CoYZn$_4$ in Pmma
functional: r2SCAN
distance to the convex hull: 100 meV/atom
cohesive energy per atom: 2.66 eV per atom
DOS at the Fermi level: 0.47 per eV per atom
unrenormalized Sommerfeld coefficient γ$_0$: 6.66 mJ/(mol K²)
density: 6.99 g/cc

NiPt$_5$Sc$_4$ in C2/m
functional: r2SCAN
distance to the convex hull: 33 meV/atom
cohesive energy per atom: 6.06 eV per atom
DOS at the Fermi level: 0.57 per eV per atom
unrenormalized Sommerfeld coefficient γ$_0$: 13.5 mJ/(mol K²)
density: 11.66 g/cc
formation enthalpy with spin-orbit coupling: -1.118 eV per atom

Ni6In2AlSn3 in Pmm2
functional: r2SCAN
distance to the convex hull: 58 meV/atom
cohesive energy per atom: 4.09 eV per atom
DOS at the Fermi level: 0.50 per eV per atom
unrenormalized Sommerfeld coefficient γ$_0$: 14.2 mJ/(mol K²)
density: 8.13 g/cc
formation enthalpy with spin-orbit coupling: -0.252 eV per atom

CCoRu$_2$Y in P4/mmm
functional: r2SCAN
distance to the convex hull: 74 meV/atom
cohesive energy per atom: 5.99 eV per atom
DOS at the Fermi level: 0.40 per eV per atom
unrenormalized Sommerfeld coefficient γ$_0$: 4.75 mJ/(mol K²)
density: 8.86 g/cc